Simulation summary

Rh3NiTl2F12 (space group R-3m)
functional: r²SCAN+U
mean Bader basin volume V_Bader of Tl: 34.1 Å3
mean Bader basin volume V_Bader of Ni: 8.6 Å3
mean Bader basin volume V_Bader of Rh: 12.9 Å3
mean Bader basin volume V_Bader of F: 13.8 Å3

CuLi4NBr2 (space group Immm)
functional: r2SCAN
mean Bader basin volume V_Bader of Li: 3.7 Å3
mean Bader basin volume V_Bader of Cu: 21.6 Å3
mean Bader basin volume V_Bader of N: 20.9 Å3
mean Bader basin volume V_Bader of Br: 40.1 Å3

C16H38Br2N2O2 (space group P-1)
functional: r²SCAN+rVV10
mean Bader basin volume V_Bader of C: 8.5 Å3
mean Bader basin volume V_Bader of H: 5.8 Å3
mean Bader basin volume V_Bader of O: 20.3 Å3
mean Bader basin volume V_Bader of N: 7.2 Å3
mean Bader basin volume V_Bader of Br: 38.6 Å3

BaInBi4 (space group F-43m)
functional: r²SCAN+rVV10
mean Bader basin volume V_Bader of Ba: 30.4 Å3
mean Bader basin volume V_Bader of In: 34.2 Å3
mean Bader basin volume V_Bader of Bi: 35.6 Å3

Ba2V3O9H (space group P21/m)
functional: r²SCAN+U
mean Bader basin volume V_Bader of Ba: 23.3 Å3
mean Bader basin volume V_Bader of V: 7.6 Å3
mean Bader basin volume V_Bader of O: 14.9 Å3
mean Bader basin volume V_Bader of H: 1.6 Å3

UTlCsBr6 (space group P-31c)
functional: r²SCAN+U
mean Bader basin volume V_Bader of Cs: 41.3 Å3
mean Bader basin volume V_Bader of Tl: 34.2 Å3
mean Bader basin volume V_Bader of U: 20.3 Å3
mean Bader basin volume V_Bader of Br: 43.2 Å3

TlS2AtO8 (space group C2/m)
functional: r2SCAN
mean Bader basin volume V_Bader of Tl: 29.7 Å3
mean Bader basin volume V_Bader of S: 3.8 Å3
mean Bader basin volume V_Bader of At: 28.9 Å3
mean Bader basin volume V_Bader of O: 17.0 Å3

MnKRbBr4 (space group P21/m)
functional: r²SCAN+U+rVV10
mean Bader basin volume V_Bader of Rb: 29.2 Å3
mean Bader basin volume V_Bader of K: 22.1 Å3
mean Bader basin volume V_Bader of Mn: 14.6 Å3
mean Bader basin volume V_Bader of Br: 43.4 Å3

Rh2YGe (space group I4/mmm)
functional: r2SCAN
mean Bader basin volume V_Bader of Y: 12.7 Å3
mean Bader basin volume V_Bader of Rh: 18.6 Å3
mean Bader basin volume V_Bader of Ge: 16.4 Å3

Sc3NSe (space group Cmcm)
functional: r2SCAN
mean Bader basin volume V_Bader of Sc: 12.1 Å3
mean Bader basin volume V_Bader of N: 15.2 Å3
mean Bader basin volume V_Bader of Se: 28.2 Å3

Bi4Rh6Ca (space group P-6m2)
functional: r2SCAN
mean Bader basin volume V_Bader of Ca: 14.3 Å3
mean Bader basin volume V_Bader of Rh: 19.2 Å3
mean Bader basin volume V_Bader of Bi: 21.7 Å3

BiLa2S (space group R-3m)
functional: r²SCAN+rVV10
mean Bader basin volume V_Bader of La: 24.1 Å3
mean Bader basin volume V_Bader of Bi: 43.6 Å3
mean Bader basin volume V_Bader of S: 30.3 Å3

AlPd8Te2 (space group C2/m)
functional: r2SCAN
mean Bader basin volume V_Bader of Pd: 17.2 Å3
mean Bader basin volume V_Bader of Al: 6.2 Å3
mean Bader basin volume V_Bader of Te: 19.1 Å3

PaRbGeO5 (space group C2/c)
functional: r2SCAN
mean Bader basin volume V_Bader of Rb: 24.8 Å3
mean Bader basin volume V_Bader of Pa: 16.1 Å3
mean Bader basin volume V_Bader of Ge: 8.4 Å3
mean Bader basin volume V_Bader of O: 17.1 Å3

Cu4Ca3 (space group Cmcm)
functional: r2SCAN
mean Bader basin volume V_Bader of Ca: 15.6 Å3
mean Bader basin volume V_Bader of Cu: 24.9 Å3

TlCuTe (space group P-6m2)
functional: r²SCAN+rVV10
mean Bader basin volume V_Bader of Tl: 30.8 Å3
mean Bader basin volume V_Bader of Cu: 17.5 Å3
mean Bader basin volume V_Bader of Te: 33.4 Å3

AuAsO3 (space group C2/m)
functional: r2SCAN
mean Bader basin volume V_Bader of Au: 21.8 Å3
mean Bader basin volume V_Bader of As: 6.1 Å3
mean Bader basin volume V_Bader of O: 12.1 Å3

Ag3SiSe4 (space group Pmn21)
functional: r²SCAN+rVV10
mean Bader basin volume V_Bader of Ag: 21.0 Å3
mean Bader basin volume V_Bader of Si: 8.6 Å3
mean Bader basin volume V_Bader of Se: 29.5 Å3

Sr2CaUS6 (space group P21/c)
functional: r²SCAN+rVV10
mean Bader basin volume V_Bader of Sr: 19.2 Å3
mean Bader basin volume V_Bader of Ca: 13.0 Å3
mean Bader basin volume V_Bader of U: 17.1 Å3
mean Bader basin volume V_Bader of S: 31.1 Å3

TlSbSe2 (space group P21/m)
functional: r²SCAN+rVV10
mean Bader basin volume V_Bader of Tl: 28.4 Å3
mean Bader basin volume V_Bader of Sb: 23.6 Å3
mean Bader basin volume V_Bader of Se: 30.1 Å3

Bi2GdO4I (space group P4/mmm)
functional: r2SCAN
mean Bader basin volume V_Bader of Gd: 14.1 Å3
mean Bader basin volume V_Bader of Bi: 20.6 Å3
mean Bader basin volume V_Bader of O: 13.7 Å3
mean Bader basin volume V_Bader of I: 40.5 Å3

Bi2AgCuMg2 (space group Pm)
functional: r2SCAN
mean Bader basin volume V_Bader of Mg: 7.5 Å3
mean Bader basin volume V_Bader of Cu: 21.1 Å3
mean Bader basin volume V_Bader of Ag: 27.5 Å3
mean Bader basin volume V_Bader of Bi: 37.6 Å3

GaBa4O (space group Pmn21)
functional: r2SCAN
mean Bader basin volume V_Bader of Ba: 41.5 Å3
mean Bader basin volume V_Bader of Ga: 58.5 Å3
mean Bader basin volume V_Bader of O: 18.5 Å3

Ga2Fe2Ca3O10 (space group Pc)
functional: r²SCAN+U
mean Bader basin volume V_Bader of Ca: 11.5 Å3
mean Bader basin volume V_Bader of Fe: 7.2 Å3
mean Bader basin volume V_Bader of Ga: 8.9 Å3
mean Bader basin volume V_Bader of O: 14.4 Å3

AlSc3 (space group Immm)
functional: r2SCAN
mean Bader basin volume V_Bader of Sc: 15.9 Å3
mean Bader basin volume V_Bader of Al: 34.9 Å3

Pd2Mg10Sr (space group Fmmm)
functional: r2SCAN
mean Bader basin volume V_Bader of Sr: 22.0 Å3
mean Bader basin volume V_Bader of Mg: 15.1 Å3
mean Bader basin volume V_Bader of Pd: 45.5 Å3

AlBaLiAs2 (space group C2/m)
functional: r2SCAN
mean Bader basin volume V_Bader of Li: 3.5 Å3
mean Bader basin volume V_Bader of Ba: 28.6 Å3
mean Bader basin volume V_Bader of Al: 8.3 Å3
mean Bader basin volume V_Bader of As: 40.3 Å3

AuPt2IrBa8 (space group Cmmm)
functional: r2SCAN
mean Bader basin volume V_Bader of Ba: 41.5 Å3
mean Bader basin volume V_Bader of Ir: 48.9 Å3
mean Bader basin volume V_Bader of Pt: 48.5 Å3
mean Bader basin volume V_Bader of Au: 52.2 Å3

Ag2BaS2 (space group P-3m1)
functional: r2SCAN
mean Bader basin volume V_Bader of Ag: 21.4 Å3
mean Bader basin volume V_Bader of Ba: 25.6 Å3
mean Bader basin volume V_Bader of S: 26.1 Å3

Pd2AuF11 (space group Ibam)
functional: r²SCAN+rVV10
mean Bader basin volume V_Bader of Pd: 10.6 Å3
mean Bader basin volume V_Bader of Au: 20.0 Å3
mean Bader basin volume V_Bader of F: 14.7 Å3

Cs5As2Cl2 (space group Cmce)
functional: r²SCAN+rVV10
mean Bader basin volume V_Bader of Cs: 39.8 Å3
mean Bader basin volume V_Bader of As: 42.6 Å3
mean Bader basin volume V_Bader of Cl: 38.6 Å3

TiZnMg30O32 (space group P4/mmm)
functional: r²SCAN+U
mean Bader basin volume V_Bader of Mg: 4.5 Å3
mean Bader basin volume V_Bader of Zn: 8.5 Å3
mean Bader basin volume V_Bader of Ti: 9.6 Å3
mean Bader basin volume V_Bader of O: 14.0 Å3